At the r²SCAN+rVV10 level, Cs₂LiHfSb₂ (cesium lithium hafnium antimonide) (space group Ibam) shows a principal EFG component Vzz at the Cs site of -1.24 ×10²¹ V/m², an EFG asymmetry parameter η at the Cs site of 0.03, an absolute value of the nuclear quadrupole coupling constant of cesium of 0.103 MHz, a highest ν_NQR(Cs) of 0.022 MHz, a principal EFG component Vzz at the Li site of -0.084 ×10²¹ V/m² and an EFG asymmetry parameter η at the Li site of 0.83.
According to r²SCAN+rVV10, TlCeNiSe₃ (thallium cerium nickel selenide) (space group P2₁/m) has a principal EFG component Vzz at the Tl site of 3.91 ×10²¹ V/m², an EFG asymmetry parameter η at the Tl site of 0.59, a principal EFG component Vzz at the Ni site of 8.64 ×10²¹ V/m², an EFG asymmetry parameter η at the Ni site of 0.08, an absolute value of the nuclear quadrupole coupling constant of nickel of 33.9 MHz and a highest ν_NQR(Ni) of 16.9 MHz.
According to r²SCAN+rVV10, Na6At5Cl (space group C2/m) has a principal EFG component Vzz at the Cl site of 0.102 ×10²¹ V/m², an EFG asymmetry parameter η at the Cl site of 0.81, an absolute value of the nuclear quadrupole coupling constant of chlorine of 0.202 MHz and a highest ν_NQR(Cl) of 0.111 MHz.
According to r²SCAN, MgRhZn6 (space group P6/mmm) has a principal EFG component Vzz at the Mg site of -1.84 ×10²¹ V/m², an EFG asymmetry parameter η at the Mg site of 0.00, an absolute value of the nuclear quadrupole coupling constant of magnesium of 8.84 MHz, a highest ν_NQR(Mg) of 2.65 MHz, a principal EFG component Vzz at the Rh site of 2.14 ×10²¹ V/m² and an EFG asymmetry parameter η at the Rh site of 0.00.
At the r²SCAN+rVV10 level, Ca₅GeBr₁₂ (space group C2/m) shows a principal EFG component Vzz at the Ge site of 0.60 ×10²¹ V/m², an EFG asymmetry parameter η at the Ge site of 0.01, an absolute value of the nuclear quadrupole coupling constant of germanium of 2.86 MHz and a highest ν_NQR(Ge) of 0.477 MHz.
According to r²SCAN+rVV10, NaTl₃Pa₂S₆ (sodium thallium protactinium sulfide) (space group C2/m) has a principal EFG component Vzz at the Na site of 0.74 ×10²¹ V/m², an EFG asymmetry parameter η at the Na site of 0.26, an absolute value of the nuclear quadrupole coupling constant of sodium of 1.86 MHz and a highest ν_NQR(Na) of 0.942 MHz.
At the r²SCAN+U level, alpha-FeSO₄ (space group Cmcm) shows a principal EFG component Vzz at the Fe site of 16.9 ×10²¹ V/m², an EFG asymmetry parameter η at the Fe site of 0.38, a principal EFG component Vzz at the S site of 0.42 ×10²¹ V/m², an EFG asymmetry parameter η at the S site of 0.60, an absolute value of the nuclear quadrupole coupling constant of sulfur of 0.705 MHz and a highest ν_NQR(S) of 0.373 MHz.
According to r²SCAN+rVV10, Sr₂ICl₃ (space group Amm2) has a principal EFG component Vzz at the I site of 12.5 ×10²¹ V/m², an EFG asymmetry parameter η at the I site of 0.76, an absolute value of the nuclear quadrupole coupling constant of iodine of 208 MHz and a highest ν_NQR(I) of 57.2 MHz.